Formula; Symmetry; Case; Functional; Result; experimental value
COTe; R3m, no. 160; -1% uniaxial strain parallel to [112̄0]; optB88-vdW; computed smallest direct gap 2.792 eV; -
ZnTiO₃; Pnma, no. 62; -; HSE06 hybrid DFT; "computed smallest direct gap 3.885 eV; arithmetic mean of the Voigt and Reuss shear moduli 107.2 GPa; E_Hill 276.1 GPa; Poisson's ratio (Hill) 0.288; speed of sound (longitudinal, polycrystalline) 8.152 km/s; aggregate shear-wave velocity VS 4.446 km/s"; ZnTiO3 (R-3): band gap 3.06 eV